| Compound | System | Theory | Remark | Result |
|---|---|---|---|---|
| non-crystalline Si–O (33.3 at.% Si and 66.7 at.% O) | gadolinium substituting for silicon, averaged over sites | HSE06 | this method missed its lab check; a learned potential made the glass; HSE06 spreads holes too much in silica | vertical level above valence band (charge 0 to -1) 3.97 eV; vertical level below conduction band (charge 0 to -1) 3.52 eV; vertical level above valence band (charge -1 to 0) 0.89 eV; vertical level below conduction band (charge -1 to 0) 6.60 eV |
| amorphous ZrO2 | Ga on Zr's site, mean over sites | HSE06 | this method missed its lab check; a learned potential made the glass; only 2 of 6 sites gave a value | vertical level above valence band (charge -2 to -3) 5.24 eV; vertical level below conduction band (charge -2 to -3) -0.08 eV |
| non-crystalline Ta–O (28.6 at.% Ta and 71.4 at.% O) | interstitial carbon atom, averaged over sites | HSE06 | this method missed its lab check; a learned potential made the glass; only 2 of 6 sites gave a value | vertical level above valence band (charge +3 to +2) 3.87 eV; vertical level below conduction band (charge +3 to +2) 0.98 eV; vertical level above valence band (charge 0 to -1) 4.84 eV; vertical level below conduction band (charge 0 to -1) 0.01 eV |
| non-crystalline In–Ga–Zn–O (14.3 at.% In, 14.3 at.% Ga, 14.3 at.% Zn and 57.1 at.% O) | lithium substituting for zinc, averaged over sites | HSE06 | this method missed its lab check; a learned potential made the glass; only 1 of 6 sites gave a value | vertical level above valence band (charge -1 to 0) -0.19 eV; vertical level below conduction band (charge -1 to 0) 2.69 eV |